We ran r2SCAN+rVV10 on monoclinic KLiTiTe3 (P2_1/m) and found that its shortest Li–Te bond length is 2.68 Å, its shortest Ti–Te bond length is 2.73 Å and its shortest K–Te bond length is 3.48 Å. We ran DFT-r2SCAN on orthorhombic BaPdO2 (Cmcm) (at T = 600 K) and found that its median mean free path of heat carriers is 8.6 nm, its median v_g (heat carriers) is 2.4 km s⁻¹ and its median lifetime of the phonons responsible for heat conduction is 4.1 ps. We ran DFT-r2SCAN on the (001) surface of AgScCr2O8·2H2O (P-1) (ending in half a plane of Ag over O) and found that its isotropic surface stress f (tensile positive) is 0.1 N/m. When rhombohedral Nb3Ru4Ge (R-3m) is calculated with DFT-r2SCAN, the average interband contribution to Im(ε) in the 800–2500 nm range is 42. We ran r2SCAN+rVV10 on orthorhombic Na2GeSe3 (Cmc2_1) and found that its mean atomic volume is 28.3 Å³/atom. When a Zn monovacancy (VZn) in monoclinic HgZn2Se3 (Cc) (Wyckoff position 4a at (0.0, 0.25, 0.51), chemical potentials most favourable to the defect) is calculated with r2SCAN+rVV10 with HSE06 band edges, the defect formation energy of the +2 charge state for E_F at the valence band edge is 1.51 eV, the defect formation energy of the +1 charge state for E_F at the valence band edge is 2.49 eV, the defect formation energy of the 0 charge state for E_F at the valence band edge is 1.76 eV and the defect formation energy of the -2 charge state for E_F at the valence band edge is 2.56 eV. When orthorhombic La4Pd3Au (Pmm2) is calculated with DFT-r2SCAN, the mean Bader basin volume V_Bader of La is 23.6 Å^3, the mean Bader basin volume V_Bader of Pd is 28.2 Å^3 and the mean Bader basin volume V_Bader of Au is 30.7 Å^3. When rhombohedral SbSiSe3 (R-3) is calculated with r2SCAN+rVV10 shifted to the HSE06 gap, the n_∞ is 3.47, the ε_inf is 12.0, the real refractive index (589 nm) is 4.44, the long-wavelength refractive-index anisotropy is 0.261, the birefringence at 589 nm is 1.116 and the E_onset (direct absorption, α = 1/μm) is 1.39 eV. When VRu3Si2 (Cmcm) (double counting: fixed, bands: r2scan, kelvin: 600) is calculated with r2SCAN+DMFT at 600 K with a fixed double counting, paramagnetic, the calculated paramagnetic-phase band gap from dynamical mean-field theory is 0.0 eV, the largest long-lived local moment of the paramagnet along a single axis from dynamical mean-field theory is 0.74 Bohr magnetons and the largest equal-time local moment along one axis in DMFT is 1.90 Bohr magnetons. We ran DFT-r2SCAN on monoclinic SrTi(PO4)2 (C2/c) and found that its effective mass of electrons is 4.30 m_0. When a Pt2Si (112)/TaBO4 (100) stack is calculated with r2SCAN+rVV10, the shortest interatomic distance across the interface is 1.80 Å and the interfacial dipole shift is 0.206 eV. When an Er-on-Ag substitution in Ag2MgSiSe3S (Cm, No. 8) is calculated with r2SCAN with HSE06 band edges (remark: further charges may be stable), the ZPL energy for hole capture by the 0 charge state is 1.00 eV, the Franck–Condon relaxation energy on hole trapping by the 0 charge state is 0.65 eV, the mean phonon energy ħω for hole capture at q = 0 is 18 meV and the classical barrier height E_b for nonradiative h⁺ capture at q = 0 is 0.04 eV. We ran DFT-r2SCAN on a (001)-oriented orthorhombic Fe2CuGe2 surface (Pmma) (half a layer of Cu termination above Fe) and found that its on-site magnetic moment μ of the outermost Fe atoms is 2.84 Bohr magnetons. When tetragonal TiAl3 (I4/mmm) (at T = 600 K) is calculated with DFT-r2SCAN, the 50% quantile of the κ_L-weighted phonon frequency distribution is 196 1/cm and the 90% quantile of the κ_L-weighted phonon frequency distribution is 293 1/cm. We ran PET-OMat-S (machine-learned potential) on NbAuLi (Cmme) and found that its mean atomic volume is 17.2 Å³/atom. When trigonal ScGaAlN3 (P3m1) (applied [0001]–[11-20] shear of +3.6%) is calculated with DFT-PBEsol, the mean nearest-neighbour (NN) spacing is 2.077 Å, the shortest Sc–neighbor distance in the first coordination shell is 2.159 Å and the longest Sc bond length in the first coordination shell is 2.207 Å. When orthorhombic Cs3TlSb2 (Ibam) is calculated with r2SCAN+rVV10, the centre of gravity of the occupied Sb 5s states with respect to the top of the valence band is -7.92 eV, the Sb 5p orbital occupancy per atom is 4.1 and the centre of gravity of the occupied Sb 5p states with respect to the top of the valence band is -0.88 eV. We ran DFT-r2SCAN on monoclinic KYBeF6 (P2_1/m) and found that its average second-order on-site IFC of K atoms is 33 N/m, its average second-order on-site IFC of Y atoms is 282 N/m, its average second-order on-site IFC of Be atoms is 304 N/m and its average second-order on-site IFC of F atoms is 128 N/m. We ran r2SCAN shifted to the HSE06 gap on monoclinic SmHoO2Se (P2_1/m) (remark: 4f levels left out) and found that its E_onset (direct absorption, α = 1/μm) is 3.86 eV, its calculated absorption threshold measured from the band-gap energy is 0.29 eV, its E_onset (direct absorption, α = 10/μm) is 4.47 eV, its direct contribution to the absorption coefficient at 589 nm is 0.00 per μm and its theoretical maximum power conversion efficiency of a 0.5 μm thick solar cell from direct absorption is 0.2 %. We ran r2SCAN+rVV10 on a NdCd (110)/hexagonal BN (0001) stack and found that its shortest interatomic distance across the interface is 2.91 Å and its interfacial dipole shift is 1.52 eV. When electrons in the conduction band of monoclinic Ca2Sb2S5 (P2_1/c) is calculated with HSE06 + SOC, the Seebeck coefficient at 600 K and a carrier concentration of 1e+18 cm⁻³ is -600 uV/K, the Seebeck coefficient at 600 K and a carrier concentration of 1e+19 cm⁻³ is -402 uV/K, the Seebeck coefficient at 600 K and a carrier concentration of 1e+20 cm⁻³ is -202 uV/K and the Seebeck coefficient at 600 K and a carrier concentration of 1e+21 cm⁻³ is -27 uV/K. When monoclinic LaMoB3 (P2_1/m) is calculated with DFT-r2SCAN, the absolute value of eQV_zz/h at the molybdenum nucleus is 1.63 MHz and the maximum molybdenum nuclear quadrupole resonance (NQR) frequency is 0.483 MHz. We ran r2SCAN+rVV10 on orthorhombic YAuSe2 (Pmn2_1) and found that its F_vib(50 K) is 20 meV/atom, its F_vib(100 K) is 12 meV/atom, its F_vib(200 K) is -17 meV/atom, its F_vib(298 K) is -58 meV/atom, its F_vib(600 K) is -228 meV/atom and its F_vib(1000 K) is -513 meV/atom. When VIr2Zn (P4/mmm) is calculated with DFT-r2SCAN, the formation enthalpy is -0.47 eV/atom.